Simulation summary

Q: What does GGA-PBEsol give for Al2Zr5C2N (R-3m)?
A: The E_form is -0.97 eV per atom.

Task: estimate the r²SCAN+rVV10 result for Ce2H2IBr3 (P3m1).
Answer: centroid of the occupied I 5p PDOS (E_VBM = 0) -2.90 eV, number of electrons in occupied 4p states per Br atom 5.3 and centroid of the occupied Br 4p PDOS (E_VBM = 0) -3.83 eV

Q: What does r²SCAN give for Zr3Ni2Rh2As4 (Pm) (remark: metallic, and in good metals electrons carry most of the heat)?
A: The Pugh's ductility index (B/G) is 2.65, the longitudinal sound velocity vL is 5.32 km/s, the S-wave velocity VS is 2.67 km/s, the average speed of sound is 2.99 km/s, the characteristic Debye temperature Θ is 347 K and the theoretical minimum κL is 0.90 W/(m·K).

Task: estimate the r²SCAN result for the (11-24) face of hexagonal manganese antimonide.
Answer: surface energy 0.72 J/m²

Task: estimate the r²SCAN + spin-orbit coupling result for InTe (indium monotelluride) (R3m) (remark: The undoped crystal's own electrons and holes change the coefficient by 10 μV/K or more up to 10¹⁸ per cm³ at 900 K, and the second set's often at heavier doping and lower temperature too. Those values hang on the gap, and on giving electrons and holes the same relaxation time. r2SCAN usually makes a gap too narrow. HSE06 gives these bands a gap of 0.90 eV).
Answer: a-axis Seebeck coefficient αa (undoped, T = 600 K) -377 μV K⁻¹, a-axis Seebeck coefficient αa (undoped, T = 900 K) -294 μV K⁻¹, Seebeck coefficient Sc of the undoped material at 600 K 251 μV K⁻¹ and Seebeck coefficient Sc of the undoped material at 900 K 167 μV K⁻¹

Task: estimate the GW (G0W0 from HSE06) result for Ga2AlIn5PAs7 (Pm) (biaxially strained by -4.5% in the (100) plane, cell otherwise fixed).
Answer: calculated band gap Eg 1.21 eV

Task: estimate the r²SCAN+U+rVV10 shifted to the HSE06 gap result for NiTcBr6 (P-31m).
Answer: calculated optical absorption onset relative to Eg 0.19 eV, absorption threshold for vertical transitions at α = 10 μm⁻¹ 2.84 eV, α_dir(589 nm) 0.00 per μm and ideal PCE at 0.5 μm absorber thickness (direct transitions only) 9.6 %

Task: estimate the r²SCAN+rVV10 result for Ag4Br3Cl2 (C2/c).
Answer: minimum Ag–Cl interatomic distance 2.59 Å and minimum Ag–Br interatomic distance 2.73 Å

Task: estimate the r²SCAN+rVV10 result for TiCu3CsSe4 (P2_1/m).
Answer: electron mass in a direction 8° away from the perpendicular to the b–c plane 1.7 m_e, electron mass 8° off the c-axis 4.6 m_e and me*[010] 7.1 m_e

Task: estimate the r²SCAN result for Zn3AuLa (Cmcm).
Answer: shear modulus G 19.0 GPa, Young's modulus 53.1 GPa, Poisson ratio 0.40, ρ_calc 8.86 g/cm^3, bulk modulus (K) 84.5 GPa and universal anisotropy 0.68

Task: estimate the r²SCAN result for K6U5O23As2 (P2_1/c).
Answer: Vzz(As) 8.85 ×10²¹ V/m², arsenic electric field gradient (EFG) asymmetry parameter 0.93, As quadrupolar coupling magnitude 66.6 MHz and highest As NQR frequency 37.8 MHz

Q: What does r²SCAN with HSE06 band edges give for the hydrogen interstitial in HgCu2SiSe2S2 (Fmm2)?
A: The (+1/-1) charge transition level above the VBM is 1.09 eV and the (+1/-1) charge transition level below the CBM is 0.23 eV.